Simulation summary

Calculations on a Zn-on-S antisite (Zn$_{S}$) in orthorhombic ZnAgPS$_4$ (Pna2$_1$) (Wyckoff site 4a, x = 0.11, y = 0.75, z = 0.33) with r2SCAN with HSE06 band edges yield an ε(+2/+1) − E$_v$ of 1.07 eV, an E$_c$ − ε(+2/+1) of 2.33 eV, an ε(+1/0) − E$_v$ of 1.30 eV, an E$_c$ − ε(+1/0) of 2.10 eV, an ε(0/−2) − E$_v$ of 2.03 eV and an E$_c$ − ε(0/−2) of 1.37 eV.